First-principles data

Crystal & Symmetry & Case & Theory & Result \\
\hline
ZnInGaSn & F-43m & 119Sn Mössbauer spectrum & r2SCAN meta-GGA & isomer shift against CaSnO3 or SnO2 (Sn) 2.71 mm/s; quadrupole splitting (Sn) 0.00 mm/s \\
La₂Pd₂SnP & P-6m2, #187 & 119Sn Mössbauer parameters & r2SCAN meta-GGA & isomer shift against CaSnO3 or SnO2 (Sn) 1.76 mm/s \\
Tl₂Sc₂SnS₆ & C2/m, #12 & 119Sn Mössbauer parameters & r2SCAN+rVV10 & isomer shift against CaSnO3 or SnO2 (Sn) 1.07 mm/s; quadrupole splitting (Sn) 0.19 mm/s; field gradient Vzz (Sn) -2.24 ×10²¹ V/m²; field gradient's asymmetry (Sn) 0.34 \\
Pt₃In₂Sn & Cmcm, #63 & 119Sn Mössbauer parameters & r2SCAN meta-GGA & isomer shift against CaSnO3 or SnO2 (Sn) 1.76 mm/s; quadrupole splitting (Sn) -0.53 mm/s; field gradient Vzz (Sn) 6.09 ×10²¹ V/m²; field gradient's asymmetry (Sn) 0.51 \\
Ba2Ag3In4Sn & P-4m2 & 119Sn Mössbauer spectrum & r2SCAN meta-GGA & isomer shift against CaSnO3 or SnO2 (Sn) 2.14 mm/s; quadrupole splitting (Sn) 0.83 mm/s; field gradient Vzz (Sn) -9.98 ×10²¹ V/m²; field gradient's asymmetry (Sn) 0.00 \\
La₂Au₃Zn₄Sn & P-4m2, #115 & 119Sn Mössbauer parameters & r2SCAN meta-GGA & isomer shift against CaSnO3 or SnO2 (Sn) 1.89 mm/s; quadrupole splitting (Sn) 1.32 mm/s; field gradient Vzz (Sn) -15.9 ×10²¹ V/m²; field gradient's asymmetry (Sn) 0.00 \\
Mg₈Zn₂Sn & C2/m, #12 & 119Sn Mössbauer parameters & r2SCAN meta-GGA & isomer shift against CaSnO3 or SnO2 (Sn) 2.08 mm/s; quadrupole splitting (Sn) -0.34 mm/s; field gradient Vzz (Sn) 4.05 ×10²¹ V/m²; field gradient's asymmetry (Sn) 0.04 \\
Ni₅SnGe & P4/mmm, #123 & 119Sn Mössbauer parameters & r2SCAN meta-GGA & isomer shift against CaSnO3 or SnO2 (Sn) 1.31 mm/s; quadrupole splitting (Sn) 0.27 mm/s; field gradient Vzz (Sn) -3.28 ×10²¹ V/m²; field gradient's asymmetry (Sn) 0.00 \\
Ag2FeSnSe4 & Pmn21 & 119Sn Mössbauer spectrum & r2SCAN+rVV10 & isomer shift against CaSnO3 or SnO2 (Sn) 1.89 mm/s; quadrupole splitting (Sn) -0.16 mm/s; field gradient Vzz (Sn) 1.81 ×10²¹ V/m²; field gradient's asymmetry (Sn) 0.45 \\
PbSn₂Cl₆ & P2₁/c, #14 & 119Sn Mössbauer parameters & r2SCAN+rVV10 & isomer shift against CaSnO3 or SnO2 (Sn) 4.02 mm/s; quadrupole splitting (Sn) 0.75 mm/s; field gradient Vzz (Sn) -9.02 ×10²¹ V/m²; field gradient's asymmetry (Sn) 0.11 \\
Mg₂Pd₄GaSn & R-3m, #166 & 119Sn Mössbauer parameters & r2SCAN meta-GGA & isomer shift against CaSnO3 or SnO2 (Sn) 1.40 mm/s; quadrupole splitting (Sn) 0.07 mm/s; field gradient Vzz (Sn) -0.79 ×10²¹ V/m²; field gradient's asymmetry (Sn) 0.00 \\
YAg₂SnSe₄ & P2/m, #10 & 119Sn Mössbauer parameters & r2SCAN meta-GGA & isomer shift against CaSnO3 or SnO2 (Sn) 2.86 mm/s; quadrupole splitting (Sn) 0.10 mm/s; field gradient Vzz (Sn) 1.05 ×10²¹ V/m²; field gradient's asymmetry (Sn) 0.97 \\